Calculated properties

With PBEsol, we obtain for MgLaNi2P2 [P-3m1] a resistivity times mean free path, ρλ (in the basal plane) of 15.28 10⁻¹⁶ Ω m², a resistivity times mean free path, ρλ (along c) of 14.02 10⁻¹⁶ Ω m², a Poisson's ratio (Hill average) of 0.285, a longitudinal speed of sound in a polycrystal of 5.836 km/s, a transverse speed of sound in a polycrystal of 3.199 km/s and an elastic Debye temperature of 425.2 K.
With PBEsol, we obtain for tetragonal Y-Ag-Ga compound Y4AgGa [P4/mmm] a resistivity times mean free path, ρλ (in the basal plane) of 11.72 10⁻¹⁶ Ω m², a resistivity times mean free path, ρλ (along c) of 37.04 10⁻¹⁶ Ω m², a Poisson's ratio (Hill average) of 0.284, a longitudinal speed of sound in a polycrystal of 4.033 km/s, a transverse speed of sound in a polycrystal of 2.216 km/s and an elastic Debye temperature of 249.4 K.
Calculations on gold (Au) (+3% (111) biaxial strain) with LDA yield a resistivity times mean free path, ρλ (in the basal plane) of 8.478 10⁻¹⁶ Ω m², a resistivity times mean free path, ρλ (along c) of 8.307 10⁻¹⁶ Ω m² and a mean in-plane stress, positive in tension of 4.392 GPa.
With PBEsol, we obtain for hexagonal Ta-Cu-Ni compound TaCuNi [P63/mmc] (with the lattice vectors of TaIrNi) a resistivity times mean free path, ρλ (in the basal plane) of 12.83 10⁻¹⁶ Ω m² and a resistivity times mean free path, ρλ (along c) of 6.307 10⁻¹⁶ Ω m².
With PBEsol, we obtain for tetragonal Ba-Mg-Pt-Au compound BaMg2PtAu [I4mm] a resistivity times mean free path, ρλ (in the basal plane) of 17.60 10⁻¹⁶ Ω m², a resistivity times mean free path, ρλ (along c) of 13.40 10⁻¹⁶ Ω m², a Poisson's ratio (Hill average) of 0.344, a longitudinal speed of sound in a polycrystal of 3.276 km/s, a transverse speed of sound in a polycrystal of 1.597 km/s and an elastic Debye temperature of 187.1 K.